DFT results

| Compound | Space group | System | Method | Remark | Lattice thermal conductivity along b at 300 K by the Boltzmann equation in r2SCAN+U, with one element's mass changed [W/(m K)] | Lattice thermal conductivity along c at 300 K by the Boltzmann equation in r2SCAN+U, with one element's mass changed [W/(m K)] |
|---|---|---|---|---|---|---|
| NiSnO3 | R3c | temperature: 300, mass of: Sn, mass: 195.1 | Boltzmann equation in r2SCAN+U, with Sn's mass set to 195.1 | without scattering by spins | 18.35 | 22.14 |